Li on Ca's site in Ca5Si2N6 (C2/m) (site 4h at 0 0.24 0.5) was studied in HSE06 (remark: further charges may be stable), where its (0/-) thermodynamic transition level above the valence band edge equals 0.31 eV and its (0/-) thermodynamic transition level below the conduction band edge equals 3.41 eV.
Within r2SCAN, Al-site Mn in a-Al$_{2}$O$_{3}$ (mean over sites) (remark: the same calculation in HSE06 failed its lab check; a learned potential made the glass) is found to have a (2+/+) thermodynamic transition level above the valence band edge of -0.47 eV, a (+/0) thermodynamic transition level above the valence band edge of 0.91 eV and a (0/-) thermodynamic transition level above the valence band edge of 2.58 eV.
O-site Cl in monoclinic zirconia was studied in PBE0 (remark: the host may rearrange around Cl_O(+3)), where its (3+/+) thermodynamic transition level above the valence band edge equals 0.93 eV.
Within r2SCAN, the Te-Au pair ($\mathrm{Te_{Si}}$–$\mathrm{Au_{Si}}$) in silicon-I (remark: at or just beyond a band edge in HSE06) is found to have a (2+/+) thermodynamic transition level above the valence band edge of -0.12 eV.
Within HSE06, the Cu-Mg pair ($\mathrm{Cu_{i}}$–$\mathrm{Mg_{Si}}$) in quartz (silica) (P3$_{2}$21, #154) (remark: Mg_Si–Cu_i(0) can rearrange into a lower defect; Mg_Si–Cu_i can rearrange into a lower defect) is found to have a (0/-) thermodynamic transition level above the valence band edge of 3.95 eV and a (0/-) thermodynamic transition level below the conduction band edge of 3.83 eV.
Bi on Pb's site in NaPbB5O9 (P21/c) was studied in DD-RSH-CAM, where its (+/0) thermodynamic transition level above the valence band edge equals 5.03 eV, its (+/0) thermodynamic transition level below the conduction band edge equals 2.81 eV, its (0/-) thermodynamic transition level above the valence band edge equals 5.98 eV and its (0/-) thermodynamic transition level below the conduction band edge equals 1.87 eV.
An As monovacancy in holmium arsenate (I4$_{1}$/amd, #141) was studied in r2SCAN with HSE06 band edges (remark: 4f levels left out), where its (0/-) thermodynamic transition level above the valence band edge equals 3.42 eV, its (0/-) thermodynamic transition level below the conduction band edge equals 2.66 eV, its (-/2-) thermodynamic transition level above the valence band edge equals 3.93 eV, its (-/2-) thermodynamic transition level below the conduction band edge equals 2.14 eV, its (4-/5-) thermodynamic transition level above the valence band edge equals 4.68 eV and its (4-/5-) thermodynamic transition level below the conduction band edge equals 1.39 eV.
Within HSE06, antisite Sr on the Th sublattice in Rb$_{2}$SrThS$_{4}$ (P2/m, #10) (remark: further charges may be stable) is found to have a (0/2-) thermodynamic transition level above the valence band edge of 0.92 eV and a (0/2-) thermodynamic transition level below the conduction band edge of 2.28 eV.
A Pt monovacancy in CsRbPtH$_{2}$ (R3m, #160) was studied in HSE06, where its (2+/+) thermodynamic transition level above the valence band edge equals 1.30 eV, its (2+/+) thermodynamic transition level below the conduction band edge equals 1.93 eV, its (+/0) thermodynamic transition level above the valence band edge equals 1.39 eV and its (+/0) thermodynamic transition level below the conduction band edge equals 1.84 eV.
Within HSE06, Sr-site La in Sr$_{2}$Sn (Pnma, #62) (site 4c at 0.15 0.25 0.57) is found to have a (+/0) thermodynamic transition level above the valence band edge of 0.59 eV and a (+/0) thermodynamic transition level below the conduction band edge of 0.00 eV.
A Sr monovacancy in SrCa$_{5}$O$_{6}$ (C2/m, #12) was studied in r2SCAN with HSE06 band edges, where its (-/2-) thermodynamic transition level above the valence band edge equals 1.38 eV and its (-/2-) thermodynamic transition level below the conduction band edge equals 3.81 eV.
A P monovacancy in magnesium silicon phosphide (Pna2$_{1}$, #33) (site 4a at 0.1 0.15 0.4) was studied in r2SCAN with HSE06 band edges (remark: further charges may be stable), where its (3+/2+) thermodynamic transition level above the valence band edge equals 0.42 eV, its (3+/2+) thermodynamic transition level below the conduction band edge equals 2.12 eV, its (2+/+) thermodynamic transition level above the valence band edge equals 0.51 eV, its (2+/+) thermodynamic transition level below the conduction band edge equals 2.04 eV, its (+/0) thermodynamic transition level above the valence band edge equals 1.18 eV and its (+/0) thermodynamic transition level below the conduction band edge equals 1.37 eV.
Sr-site Li in Sr$_{5}$Ti$_{2}$N$_{6}$ (C2/c, #15) (site 8f at 0.04 0.24 0.0) was studied in DD-RSH-CAM (remark: further charges may be stable), where its (0/-) thermodynamic transition level above the valence band edge equals 0.73 eV and its (0/-) thermodynamic transition level below the conduction band edge equals 2.35 eV.
A Sb self-interstitial in Al$_{4}$SbAs$_{3}$ (P$\bar{4}$3m, #215) was studied in r2SCAN+rVV10 with HSE06 band edges (remark: further charges may be stable), where its (3+/+) thermodynamic transition level above the valence band edge equals 0.20 eV, its (3+/+) thermodynamic transition level below the conduction band edge equals 1.16 eV, its (+/-) thermodynamic transition level above the valence band edge equals 1.06 eV and its (+/-) thermodynamic transition level below the conduction band edge equals 0.30 eV.
Ge-site Al in scheelite hafnium germanate was studied in HSE06, where its (3+/2+) thermodynamic transition level above the valence band edge equals 0.25 eV, its (3+/2+) thermodynamic transition level below the conduction band edge equals 5.99 eV, its (2+/0) thermodynamic transition level above the valence band edge equals 0.63 eV, its (2+/0) thermodynamic transition level below the conduction band edge equals 5.61 eV, its (0/-) thermodynamic transition level above the valence band edge equals 0.82 eV and its (0/-) thermodynamic transition level below the conduction band edge equals 5.42 eV.
Ge-site Sb in Ba$_{2}$GeS$_{4}$ (Pnma, #62) was studied in r2SCAN+rVV10 with HSE06 band edges (remark: The perfect crystal gains by a distortion that a defect or a carrier set off in another calculation, so it is probably unstable at 0 K, and these numbers are for the undistorted form), where its (+/-) thermodynamic transition level above the valence band edge equals 1.59 eV and its (+/-) thermodynamic transition level below the conduction band edge equals 1.78 eV.